DFT results

Task: estimate the r²SCAN result for Ba2NiPdO6 (P3m1, no. 156) (remark: doubtful).
Answer: unit cell volume 140.8 Å³, number of atoms in the cell 10 and volume per atom 14.08 Å³

Task: estimate the PBEsol result for TiTaC (P3m1, no. 156).
Answer: unit cell volume 39.43 Å³ and number of atoms in the cell 3

Task: estimate the MACE-MPA-0 (machine-learned potential) result for K2BaPtO4 (I-4m2).
Answer: unit cell volume (16 atoms) 294.6 Å³

Q: What does SevenNet-l3i5 (machine-learned potential) give for Ga4GeO4 (I-4, no. 82)?
A: The unit cell volume (Z = 2) is 299.8 Å³ and the volume per atom is 16.65 Å³.